Formula, Space group, Functional, Result
dipotassium peroxide, "P6_3/mmc, hexagonal", vdW-DF3-opt2, unit-cell volume 138.5 Å³; number of atoms in the cell 8; volume per atom 17.31 Å³
6H-Ba4Ta2O9, "P6_3/m, hexagonal", PBEsol, volume of the conventional unit cell (30 atoms) 521.3 Å³; volume per atom 17.38 Å³
BiIn3S6, P21/m, PET-OMat-S+D3(BJ) (machine-learned potential), unit cell volume 457.3 Å³; number of formula units Z 2
RbNaNpBr6, "P-31c, trigonal", r²SCAN+rVV10, unit cell volume (Z = 2) 674.1 Å³
zirconium orthosilicate, "F-43m, cubic", BLYP, cell volume 580.4 Å³; number of atoms in the cell 24
MnPtNi2, C2/m, r2SCAN, cell volume V (8 atoms) 100.4 Å³
PbZrCl2, "P-6m2, hexagonal", r²SCAN+rVV10, unit cell volume 104.8 Å³; number of formula units Z 1
SrPb2Te3, "P-3m1, trigonal", PBEsol, volume of the unit cell (Z = 1) 207.0 Å³
Fe5GaCd2, "P4/mmm, tetragonal", PBEsol, unit-cell volume 216.1 Å³; number of atoms in the cell 16
Mo8Cr, "I4/mmm, tetragonal", PBEsol, unit cell volume 268.2 Å³; number of atoms in the cell 18; volume per atom 14.90 Å³
Hg2SSe, "R-3m, rhombohedral", r2SCAN, "unit cell volume (hexagonal axes, 12 atoms) 269.6 Å³"
Ba3SeO6, "R-3, rhombohedral", r2SCAN, "volume of the conventional unit cell (hexagonal axes, Z = 3) 475.0 Å³"